First-principles data

HSE06 + SOC run on barium bismuth oxide Ba₄Bi₂O (P2₁/m, No. 11), CB electrons finished: peak relaxation-time-normalized power factor at room temperature with S at least 100 μV K⁻¹ in absolute value = 1.5 ×10¹⁰ W/(m K² s), peak relaxation-time-normalized power factor at 600 K with S at least 100 μV K⁻¹ in absolute value = 7.6 ×10¹⁰ W/(m K² s)
HSE06 + SOC run on ordered ZnSiAs₁.₅P₀.₅ (C2, No. 5), holes in the valence band finished: maximum power factor divided by relaxation time at room temperature = 10 ×10¹⁰ W/(m K² s), maximum power factor divided by relaxation time at 600 K = 37 ×10¹⁰ W/(m K² s), maximum power factor divided by relaxation time at 900 K = 70 ×10¹⁰ W/(m K² s)
r2SCAN + SOC run on IrPTe (P2₁3, No. 198), CB electrons (remark: The undoped crystal's own electrons and holes change the coefficient by 10 μV/K or more up to 10¹⁸ per cm³ at 900 K, and the second set's often at heavier doping and lower temperature too. Those values hang on the gap, and on giving electrons and holes the same relaxation time. r2SCAN usually makes a gap too narrow. HSE06 gives these bands a gap of 1.45 eV) finished: maximum power factor divided by relaxation time at room temperature = 3.2 ×10¹⁰ W/(m K² s), maximum power factor divided by relaxation time at 600 K = 9.0 ×10¹⁰ W/(m K² s), maximum power factor divided by relaxation time at 900 K = 22 ×10¹⁰ W/(m K² s)
r2SCAN + SOC run on CuScHfSe4 (Imma), electrons (remark: The undoped crystal's own electrons and holes change the coefficient by 10 μV/K or more up to 10¹⁹ per cm³ at 300 K, up to 10¹⁹ at 600 K and up to 10²⁰ at 900 K, and the second set's often at heavier doping and lower temperature too. Those values hang on the gap, and on giving electrons and holes the same relaxation time. r2SCAN usually makes a gap too narrow. HSE06 gives these bands a gap of 0.47 eV) finished: maximum power factor divided by relaxation time at room temperature = 4.3 ×10¹⁰ W/(m K² s), maximum power factor divided by relaxation time at 600 K = 16 ×10¹⁰ W/(m K² s), maximum power factor divided by relaxation time at 900 K = 32 ×10¹⁰ W/(m K² s)
HSE06 + SOC run on MgCaGe₂O₆ (C2/c, No. 15), CB electrons finished: maximum power factor divided by relaxation time at room temperature = 2.6 ×10¹⁰ W/(m K² s), maximum power factor divided by relaxation time at 600 K = 7.2 ×10¹⁰ W/(m K² s), maximum power factor divided by relaxation time at 900 K = 13 ×10¹⁰ W/(m K² s)
r2SCAN + SOC run on β-CrHgO₄, holes in the valence band finished: maximum power factor divided by relaxation time at room temperature = 14 ×10¹⁰ W/(m K² s), maximum power factor divided by relaxation time at 600 K = 33 ×10¹⁰ W/(m K² s), maximum power factor divided by relaxation time at 900 K = 44 ×10¹⁰ W/(m K² s)
r2SCAN + SOC run on BiSb₃Te₆ (R-3m, No. 166), CB electrons (remark: The undoped crystal's own electrons and holes change the coefficient by 10 μV/K or more up to 10¹⁹ per cm³ at 300 K, up to 10¹⁹ at 600 K and up to 10²⁰ at 900 K, and the second set's often at heavier doping and lower temperature too. Those values, of which some even have their sign reversed, hang on the gap, and on giving electrons and holes the same relaxation time. r2SCAN usually makes a gap too narrow. HSE06 gives these bands a gap of 0.14 eV) finished: peak relaxation-time-normalized power factor at room temperature with S at least 100 μV K⁻¹ in absolute value = 6.3 ×10¹⁰ W/(m K² s), peak relaxation-time-normalized power factor at 600 K with S at least 100 μV K⁻¹ in absolute value = 10 ×10¹⁰ W/(m K² s), peak relaxation-time-normalized power factor at 900 K with S at least 100 μV K⁻¹ in absolute value = 16 ×10¹⁰ W/(m K² s)
r2SCAN + SOC run on cesium copper scandium telluride CsCu₂Sc₃Te₆ (C2/m, No. 12), holes in the valence band (remark: The undoped crystal's own electrons and holes change the coefficient by 10 μV/K or more up to 10¹⁹ per cm³ at 300 K, up to 10¹⁹ at 600 K and up to 10²⁰ at 900 K, and the second set's often at heavier doping and lower temperature too. Those values hang on the gap, and on giving electrons and holes the same relaxation time. r2SCAN usually makes a gap too narrow. HSE06 gives these bands a gap of 0.47 eV) finished: maximum power factor divided by relaxation time at room temperature = 2.7 ×10¹⁰ W/(m K² s), maximum power factor divided by relaxation time at 600 K = 6.4 ×10¹⁰ W/(m K² s), maximum power factor divided by relaxation time at 900 K = 11 ×10¹⁰ W/(m K² s)
r2SCAN + SOC run on barium rhodium silicide BaRh₂Si₉ (C2/c, No. 15), CB electrons (remark: The undoped crystal's own electrons and holes change the coefficient by 10 μV/K or more up to 10¹⁹ per cm³ at 300 K, up to 10²⁰ at 600 K and up to 10²⁰ at 900 K, and the second set's often at heavier doping and lower temperature too. Those values, of which some even have their sign reversed, hang on the gap, and on giving electrons and holes the same relaxation time. HSE06 gives these bands a gap of 0.33 eV) finished: maximum power factor divided by relaxation time at room temperature = 6.0 ×10¹⁰ W/(m K² s), maximum power factor divided by relaxation time at 600 K = 12 ×10¹⁰ W/(m K² s), maximum power factor divided by relaxation time at 900 K = 16 ×10¹⁰ W/(m K² s)
r2SCAN + SOC run on SrAu2F8 (I422), holes (remark: The holes are so heavy that they may hop rather than move in bands, which the calculation assumes) finished: maximum power factor divided by relaxation time at room temperature = 19 ×10¹⁰ W/(m K² s), maximum power factor divided by relaxation time at 600 K = 21 ×10¹⁰ W/(m K² s), maximum power factor divided by relaxation time at 900 K = 18 ×10¹⁰ W/(m K² s)
HSE06 + SOC run on lanthanum bismuth copper sulfide La₂BiCuS₅ (Pnma, No. 62), holes in the valence band finished: peak relaxation-time-normalized power factor at room temperature with S at least 100 μV K⁻¹ in absolute value = 7.4 ×10¹⁰ W/(m K² s)
r2SCAN + SOC run on TeS₂ (C2, No. 5), holes in the valence band finished: maximum power factor divided by relaxation time at room temperature = 16 ×10¹⁰ W/(m K² s), maximum power factor divided by relaxation time at 600 K = 37 ×10¹⁰ W/(m K² s), maximum power factor divided by relaxation time at 900 K = 61 ×10¹⁰ W/(m K² s)
r2SCAN + SOC run on Lu2Si2O7 (P21/c), holes finished: maximum power factor divided by relaxation time at room temperature = 10 ×10¹⁰ W/(m K² s), maximum power factor divided by relaxation time at 600 K = 15 ×10¹⁰ W/(m K² s), maximum power factor divided by relaxation time at 900 K = 15 ×10¹⁰ W/(m K² s)
r2SCAN + SOC run on Cd2Si2As3P (C2), electrons finished: maximum power factor divided by relaxation time at room temperature = 16 ×10¹⁰ W/(m K² s), maximum power factor divided by relaxation time at 600 K = 51 ×10¹⁰ W/(m K² s), maximum power factor divided by relaxation time at 900 K = 88 ×10¹⁰ W/(m K² s)
r2SCAN + SOC run on barium magnesium oxide BaMgO₂ (P4/nmm, No. 129), holes in the valence band finished: maximum power factor divided by relaxation time at room temperature = 59 ×10¹⁰ W/(m K² s), maximum power factor divided by relaxation time at 600 K = 97 ×10¹⁰ W/(m K² s), maximum power factor divided by relaxation time at 900 K = 120 ×10¹⁰ W/(m K² s)
HSE06 + SOC run on Rb2SnI6 (Fm-3m), electrons finished: maximum power factor divided by relaxation time at room temperature = 2.0 ×10¹⁰ W/(m K² s), maximum power factor divided by relaxation time at 600 K = 5.5 ×10¹⁰ W/(m K² s), maximum power factor divided by relaxation time at 900 K = 9.8 ×10¹⁰ W/(m K² s)